PBEsol, quasi-harmonic to first order, at constant pressure predicts that fcc ScH2 has a Cp at 300 K (PBEsol) of 31.5 J/(mol K).
PBEsol, quasi-harmonic to first order, at constant pressure, with the electrons' part, if any predicts that vanadium osmium antimonide (V14OsSb) (space group Pm-3m) has a Cp at 300 K (PBEsol) of 384 J/(mol K).
PBEsol, quasi-harmonic to first order, at constant pressure gives actinium tantalum oxide (AcTaO4) (space group C2/c) a Cp at 300 K (PBEsol) of 120.0 J/(mol K).
PBEsol, quasi-harmonic to first order, at constant pressure predicts that Zn7Al intermetallic (space group Fm-3m) has a Cp at 300 K (PBEsol) of 205.6 J/(mol K).
PBEsol, quasi-harmonic to first order, at constant pressure gives B2 SmZn a Cp at 300 K (PBEsol) of 51.2 J/(mol K).
PBEsol, quasi-harmonic to first order, at constant pressure, with the electrons' part, if any predicts that LuNiCd5 intermetallic (space group Cmcm) has a Cp at 300 K (PBEsol) of 178.5 J/(mol K).
PBEsol, quasi-harmonic to first order, at constant pressure, with the electrons' part, if any predicts that YRh2Si2 (space group I4/mmm) has a Cp at 300 K (PBEsol) of 113.5 J/(mol K).
PBEsol, quasi-harmonic to first order, at constant pressure, with the electrons' part, if any predicts that Ba7Sr (space group Im-3m) has a Cp at 300 K (PBEsol) of 208.0 J/(mol K).
PBEsol, quasi-harmonic to first order, at constant pressure, with the electrons' part, if any gives Ni3Si7P10 (space group Cm) a Cp at 300 K (PBEsol) of 414 J/(mol K).
PBEsol, quasi-harmonic to first order, at constant pressure, with the electrons' part, if any gives NiGa5 (space group I4/mcm) a Cp at 300 K (PBEsol) of 149.4 J/(mol K).
PBEsol, quasi-harmonic to first order, at constant pressure, with the electrons' part, if any gives ScZr5 intermetallic (space group P-62m) a Cp at 300 K (PBEsol) of 148.2 J/(mol K).
PBEsol, quasi-harmonic to first order, at constant pressure gives potassium boride (KB6) (space group Pm-3m) a Cp at 300 K (PBEsol) of 106.4 J/(mol K).
PBEsol, quasi-harmonic to first order, at constant pressure, with the electrons' part, if any predicts that Ni3Ga4Al3 intermetallic (space group Im-3m) has a Cp at 300 K (PBEsol) of 236 J/(mol K).
PBEsol, quasi-harmonic to first order, at constant pressure gives lanthanum aluminum silicide (LaAl2Si2) (space group P-3m1) a Cp at 300 K (PBEsol) of 114.0 J/(mol K).
PBEsol, quasi-harmonic to first order, at constant pressure, with the electrons' part, if any gives molybdenum gallium boride (MoGaB) (space group Cmcm) a Cp at 300 K (PBEsol) of 61.8 J/(mol K).
PBEsol, quasi-harmonic to first order, at constant pressure gives AlSiS4 (space group C2/m) a Cp at 300 K (PBEsol) of 126.6 J/(mol K).
PBEsol, quasi-harmonic to first order, at constant pressure gives SmAsO4 (space group I41/a) a Cp at 300 K (PBEsol) of 112.8 J/(mol K).
PBEsol, quasi-harmonic to first order, at constant pressure predicts that niobium hydride (NbH2) (space group P63mc) has a Cp at 300 K (PBEsol) of 31.5 J/(mol K).
PBEsol, quasi-harmonic to first order, at constant pressure, with the electrons' part, if any predicts that La3MgBi5 intermetallic (space group P63/mcm) has a Cp at 300 K (PBEsol) of 232.2 J/(mol K).
PBEsol, quasi-harmonic to first order, at constant pressure, with the electrons' part, if any gives magnesium rhodium arsenide (Mg5Rh8As3) (space group Pm-3m) a Cp at 300 K (PBEsol) of 387 J/(mol K).
PBEsol, quasi-harmonic to first order, at constant pressure, with the electrons' part, if any gives LiGaO2 (space group I-42d) a Cp at 300 K (PBEsol) of 74.4 J/(mol K).
PBEsol, quasi-harmonic to first order, at constant pressure predicts that thorium sulfide (ThS2) (space group Fm-3m) has a Cp at 300 K (PBEsol) of 70.2 J/(mol K). In experiments on ThS2 (PbCl2 type, Pnma), the heat capacity is 16.8 cal/(mol K) (298 K, sample composition ThS1.974).
PBEsol, quasi-harmonic to first order, at constant pressure gives BaNdBi6 intermetallic (space group Fm-3m) a Cp at 300 K (PBEsol) of 212.0 J/(mol K).
PBEsol, quasi-harmonic to first order, at constant pressure predicts that strontium silver silicide (SrAg2Si2) (space group I4/mmm) has a Cp at 300 K (PBEsol) of 120.5 J/(mol K).